With PBE, we obtain for rocksalt CaTe (Fm-3m, #225) a conventional cell volume (Z = 4) of 261.9 Å³.

Calculations on Ir3Si (P4/mmm, #123) with PBEsol yield a volume of the unit cell (Z = 1) of 53.96 Å³.

With PBEsol, we obtain for U3O8 (P-31m, #162) a cell volume (11 atoms) of 146.6 Å³.

With WC, we obtain for SrGaSi (P-6m2, #187) a unit cell volume of 70.21 Å³ and a number of atoms in the cell of 3.

Calculations on LaY2Sn (P4/mmm, #123) with PET-MAD-S 1.6 (machine-learned potential) yield a unit cell volume (Z = 1) of 125.0 Å³ and a volume per atom of 31.26 Å³.

With r2SCAN+SOC, we obtain for Zn3In3As2PTe3 (Cm, #8) a unit cell volume (24 atoms) of 673.9 Å³.

With PBE, we obtain for CaCu3O4 (Pm-3n, #223) a cell volume of 176.2 Å³ and a number of atoms in the cell of 16.

Calculations on Li3NbO4 (Pnma, #62) with r2SCAN yield a volume of the unit cell of 369.9 Å³, a number of formula units Z of 4 and a volume per atom of 11.56 Å³.

Calculations on Co2NiSi6 (Immm, #71) with PBE yield a cell volume (Z = 2) of 232.8 Å³.

With r2SCAN, we obtain for Mg2MoO5 (P21/m, #11) a unit cell volume of 190.7 Å³ and a number of atoms in the cell of 16.

With r2SCAN, we obtain for Ca2YS3 (P-3m1) a unit cell volume of 133.3 Å³ and a number of atoms in the cell of 6.

Calculations on MgCdO2 (R3m) with LAK yield a conventional cell volume (hexagonal axes) of 173.0 Å³ and a number of atoms in the cell of 12.

With SevenNet-l3i5 (machine-learned potential), we obtain for MnCoNi3 (Cm, #8) a unit cell volume (Z = 2) of 106.8 Å³.

With r2SCAN, we obtain for PbFCl-type BiOBr a cell volume (6 atoms) of 131.6 Å³.

Calculations on Zn3Sn (P-1) with r2SCAN yield a volume of the unit cell (8 atoms) of 146.4 Å³.

Calculations on rutile RuO2 with GFN1-xTB (tight binding) yield a cell volume V of 63.30 Å³ and a number of formula units Z of 2.

With PET-OMat-S (machine-learned potential), we obtain for Y3GeTe2 (C2/m, #12) a unit cell volume (24 atoms) of 679.0 Å³.

Calculations on FeCrF6 (R-3, #148) with r2SCAN+U yield a cell volume V (hexagonal axes, 24 atoms) of 289.4 Å³.

Calculations on TaMo5 (P2/m, #10) with WC yield a volume of the unit cell (6 atoms) of 94.88 Å³.

Calculations on Li2AuSb (F-43m, #216) with PBEsol yield a unit cell volume (Z = 4) of 277.2 Å³.

With r2SCAN, we obtain for ordered Ge0.5Sn0.5S0.5Te0.5 (P4/mmm, #123) a unit-cell volume of 105.3 Å³ and a number of atoms in the cell of 4.

With r2SCAN, we obtain for Pb2Sc4Ta3N6 (R3m, #160) a unit cell volume (hexagonal axes, Z = 3) of 626.9 Å³ and a volume per atom of 13.93 Å³.

With PET-OMat-S (machine-learned potential), we obtain for La3Ga (Pm-3m, #221) a unit cell volume (4 atoms) of 120.6 Å³.

Calculations on Ba2SbZnN (P4/mmm, #123) with HISS+SOC yield a cell volume of 140.3 Å³ and a number of formula units Z of 1.

Calculations on NaO (P42/mmc, #131) with r2SCAN yield a volume of the conventional unit cell of 63.75 Å³ and a number of atoms in the cell of 4.

With EAM (force field), we obtain for Pd2PtNi5 (Cmmm, #65) a unit cell volume (16 atoms) of 197.6 Å³ and a volume per atom of 12.35 Å³.

Calculations on Nb4Cu3 (P6/mmm, #191) with HSE06 yield a unit-cell volume of 106.6 Å³ and a number of atoms in the cell of 7.

With PBEsol, we obtain for Sc4TeS2 (Cmcm, #63) a unit cell volume (28 atoms) of 552.2 Å³.

With HSE06, we obtain for Pt5CdP (P4/mmm, #123) a volume of the unit cell of 109.1 Å³, a number of atoms in the cell of 7 and a volume per atom of 15.59 Å³.

With PBE, we obtain for β-Mg2P2O7 a cell volume (22 atoms) of 243.1 Å³ and a volume per atom of 11.05 Å³.

Calculations on Ba2CaMoO6 (Fm-3m, #225) with r2SCAN yield a volume of the unit cell (Z = 4) of 590.8 Å³.

With PBEsol, we obtain for W3Mo5 (P-4m2, #115) a unit cell volume of 123.7 Å³, a number of formula units Z of 1 and a volume per atom of 15.47 Å³.